Calculated properties

| compound | symmetry | functional | remark | result |
|---|---|---|---|---|
| Ca3BiBO3 | P63/mmc | r²SCAN | - | unit cell volume (Z = 2) 300.6 Å³; volume per atom 18.79 Å³ |
| Sr2ZrTiO6 | P4/mmm | GGA-PBE | - | unit cell volume (10 atoms) 133.9 Å³; volume per atom 13.39 Å³ |
| InAlTeO6 | P312 | r²SCAN+rVV10 | - | conventional cell volume 98.64 Å³; number of formula units Z 1; volume per atom 10.96 Å³ |
| MoN2Ta | #164 | r²SCAN | - | conventional cell volume 41.65 Å³; number of formula units Z 1; volume per atom 10.41 Å³ |
| Ga4P2NSb | Cm | GGA-PBEsol | - | unit-cell volume 314.8 Å³; number of formula units Z 2 |
| C4Cr4Sc | #87 | r²SCAN | - | cell volume 184.7 Å³; number of atoms in the cell 18 |
| Ni2OS5Sr2 | #38 | r²SCAN | - | unit cell volume 373.4 Å³; number of atoms in the cell 20; volume per atom 18.67 Å³ |
| CoNbTaTi | #216 | MACE-MPA-0 (machine-learned potential) | - | volume of the unit cell 250.1 Å³; number of formula units Z 4 |
| Sn3SiGe2 | Imm2 | GGA-PBEsol | - | unit cell volume (12 atoms) 335.2 Å³ |
| B2NSb | #160 | HSE | - | unit cell volume (hexagonal axes, Z = 6) 285.6 Å³; volume per atom 11.90 Å³ |
| BaIO6RbSr | #146 | r²SCAN+D3(BJ) | doubtful | volume of the conventional unit cell (hexagonal axes) 542.5 Å³; number of formula units Z 3 |
| ClPS2Zn4 | #121 | HSE | - | conventional cell volume 337.3 Å³; number of atoms in the cell 16 |